Simulation summary

1. ZnPd4Sc2Ca (R-3m, no. 166): r2SCAN plasma frequency 4.84 eV, rms Fermi velocity 5.64 ×10⁵ m/s, resistivity times mean free path 12.4 ×10⁻¹⁶ Ω m², lowest plasma frequency 4.62 eV, highest plasma frequency 4.94 eV, resistivity times mean free path along best axis 11.8 ×10⁻¹⁶ Ω m²
2. SnPdTe4 (P2/m, no. 10): r2SCAN+rVV10 nearest neighbours (Pd–Te) 2.74 Å, nearest neighbours (Sn–Te) 2.95 Å
3. Pd2PrSi2 (I4/mmm, no. 139): r2SCAN states at the Fermi level 0.43 per eV per atom
4. MoMn2N (R3m, no. 160), -1% equibiaxial strain in (11-20): PBEsol+DMFT largest lasting moment of a d shell in the paramagnet 1.154 μB, largest instantaneous moment of a d shell 2.326 μB, mass enhancement of the quasiparticles 2.009
5. Cd4MgTe5 (I-4m2, no. 119): PET-OMAD-S (machine-learned potential) volume 34.1 Å³ per atom
6. Ni4Pd5 (Immm, no. 71): PBEsol+DMFT largest lasting moment of a d shell in the paramagnet 0.719 μB, largest instantaneous moment of a d shell 1.058 μB
7. AuAgCl4 (C2/c, no. 15), Ag_{Au}, reservoirs: phases into which the host would decompose: r2SCAN+rVV10 with HSE06 band edges (remark: further charges may be stable) formation energy with Fermi level in mid gap 0.87 eV
8. C6H4N2O2S3 (P21/c, no. 14): r2SCAN+rVV10 shifted to the HSE06 gap refractive index at long wavelengths 1.88, electronic permittivity 3.52, refractive index at 589 nm 1.93, birefringence at long wavelengths 0.214, birefringence at 589 nm 0.243, Abbe number 20
9. Al2NiRh (Fm-3m, no. 225): LDA volume 12.3 Å³ per atom
10. Mn2Fe2Co2GaAl (P-4m2): r2SCAN bulk modulus 130 GPa
11. P-4m2 InGaAs2(100) [zincblende (110)] on P-4m2 AlInP2(100) [zincblende (110)], fit 2: r2SCAN+rVV10 work of separation 1.89 J/m², shortest distance across 2.37 Å, interface dipole 0.01 eV
12. LaBa2Se3 (P-3m1, no. 164): r2SCAN+rVV10 daylight through a 10 nm film 93 %, width of hyperbolic range 0.18 eV, mean interband ε2 from 800 to 2500 nm 6.9
13. In4Ba3O9 (R32, no. 155): r2SCAN electrons per atom (filled shells, Ba 5p) 5.9, band centre from the valence band top (filled shells, Ba 5p) -10.88 eV, electrons per atom (filled shells, In 5s) 0.6, band centre from the valence band top (filled shells, In 5s) -4.71 eV, electrons per atom (filled shells, In 5p) 0.8, band centre from the valence band top (filled shells, In 5p) -2.77 eV
14. La2MgCa (P4/mmm, no. 123), (110) facet, d_slab = 11.3 Å: r2SCAN mean distance to the nearest neighbour 3.374 Å, distance between the film's outermost nuclei 8.947 Å, shortest distance between two atoms 3.079 Å
15. ZrSe1.5S1.5 (P21/m, no. 11), random solid solution: HSE06 gaps to the conduction edge at other points (zone-boundary point k = (0.5, 0, 0)) 1.65 eV, gaps to the conduction edge at other points (zone-boundary point k = (0.5, 0, −0.5)) 1.71 eV
16. FeYB (P4/nmm, no. 129), +2% equibiaxial strain in (001): PBEsol (remark: doubtful) net moment 0.03 μB per atom
17. Sc2LaNa3Se6 (C2/m, no. 12): r2SCAN+rVV10 hole mass (along a) 0.56 m_e, hole mass (along b) 0.62 m_e, hole mass (normal to the ab plane) 3.4 m_e
18. BaZn5 (Cmcm): r2SCAN elastic constant (C44) 45.7 GPa, elastic constant (C55) 32.1 GPa, elastic constant (C66) 32.5 GPa
19. In2Pd8Sc (C2/m, no. 12): r2SCAN states at the Fermi level 0.43 per eV per atom
20. ZnRh3Zr2 (P-3m1, no. 164): r2SCAN volume 16.2 Å³ per atom
21. calcite-type ScBO3 (R-3c, no. 167), H_{i}, at the allowed chemical potentials that minimize its formation energy: r2SCAN with HSE06 band edges formation energy with Fermi level in mid gap 1.26 eV
22. Pt4MoHf (Pmmm, no. 47): r2SCAN-L energy of formation -0.66 eV per atom
23. ZnCd3Se4 (R3m, no. 160): HSEsol computed band gap 1.50 eV
24. Hf4NiAs (I422): r2SCAN volume 18.4 Å³ per atom
25. ZnAg2SiS4 (Pmn21, no. 31), F_{S}, site at 0 0.39 0.85, multiplicity 2, Wyckoff letter a: r2SCAN with HSE06 band edges transition level above valence band (+1/-1) 1.88 eV, transition level below conduction band (+1/-1) 0.66 eV
26. crystalline MoNb gate electrode on a-ZrO2, with 7 O/nm² at the interface: r2SCAN (remark: a learned potential made the glass; this method failed its lab check) effective work function 4.193 eV
27. MoCu2S4 (P-42m, no. 111), Cu_{i}: r2SCAN+rVV10 with HSE06 band edges unpaired electrons (charge +1) 0.00, unpaired electrons (charge 0) 1
28. Cd4BeSe3Te2 (Imm2, no. 44), at the lattice parameters of BeZn4Se3Te2: PBEsol (remark: doubtful) mean electronic relative permittivity 8.071, long-wavelength refractive index (mean over directions) 2.841
29. monoclinic GeP, free holes: r2SCAN + spin-orbit coupling (remark: The undoped crystal's own electrons and holes change the coefficient by 10 μV/K or more up to 10¹⁹ per cm³ at 900 K, and the second set's often at heavier doping and lower temperature too. Those values hang on the gap, and on giving electrons and holes the same relaxation time. r2SCAN usually makes a gap too narrow. HSE06 gives these bands a gap of 1.10 eV) Seebeck coefficient at 600 K (doping 1e+18 per cm³) 551 μV/K, Seebeck coefficient at 600 K (doping 1e+19 per cm³) 359 μV/K, Seebeck coefficient at 600 K (doping 1e+20 per cm³) 172 μV/K, Seebeck coefficient at 600 K (doping 1e+21 per cm³) 38 μV/K
30. C10H22N2O4Zn (C2/c, no. 15): HSE06 computed band gap 6.72 eV
31. LiH2AsO4 (Pna21, no. 33): r2SCAN (remark: signs depend on the cell's orientation) piezoelectric strain coefficient (d15) -13.1 pC/N, piezoelectric strain coefficient (d24) 1.4 pC/N, piezoelectric strain coefficient (d31) -3.2 pC/N, piezoelectric strain coefficient (d32) 5.9 pC/N, piezoelectric strain coefficient (d33) -8.6 pC/N
32. Mn4Mg3O7 (Immm, no. 71): r2SCAN+U and HSE06 strongest infrared line 317 cm-1, strongest infrared line's intensity 2174 km/mol, total infrared intensity 9201 km/mol, highest polar longitudinal frequency 625 cm-1